When Rb3Sn4Br12 (Im-3) is calculated with r²SCAN+rVV10, the permittivity at 633 nm (ε1) is 5.2 and the permittivity at 633 nm (ε2) is 0.16.
We ran r²SCAN on La2Co2Cl (P-6m2) and found that its permittivity at 633 nm (ε1) is 11 and its permittivity at 633 nm (ε2) is 16.
We ran r²SCAN on LaScPt2Sn2 (P-3m1) and found that its permittivity at 633 nm (ε1) is 5.1 and its permittivity at 633 nm (ε2) is 15.
When Sc3NiIr2Al3 (P-62m) is calculated with r²SCAN, the permittivity at 633 nm (ε1) is -2.8 and the permittivity at 633 nm (ε2) is 18.
When CaAu3Al7 (R-3c) is calculated with r²SCAN, the permittivity at 633 nm (ε1) is 4.2 and the permittivity at 633 nm (ε2) is 29.
We ran r²SCAN on Ru2MnGa (P4/mmm) and found that its permittivity at 633 nm (ε1) is 0.24 and its permittivity at 633 nm (ε2) is 18.
We ran r²SCAN on Sr12Ag6In (Im-3) and found that its permittivity at 633 nm (ε1) is -5.9 and its permittivity at 633 nm (ε2) is 12.
We ran r²SCAN on Pd8Pt2Te (C2/m) and found that its permittivity at 633 nm (ε1) is -15 and its permittivity at 633 nm (ε2) is 23.
When Ag5Al3 (P-1) is calculated with r²SCAN, the permittivity at 633 nm (ε1) is -17 and the permittivity at 633 nm (ε2) is 23.
When Ca4InSi3 (Pmm2) is calculated with r²SCAN, the permittivity at 633 nm (ε1) is 8.1 and the permittivity at 633 nm (ε2) is 13.
When Ca2SnBiN (P4/mmm) is calculated with r²SCAN, the permittivity at 633 nm (ε1) is -1.8 and the permittivity at 633 nm (ε2) is 16.
When Ca3NiAl3Sn2 (P-62m) is calculated with r²SCAN, the permittivity at 633 nm (ε1) is -1.8 and the permittivity at 633 nm (ε2) is 26.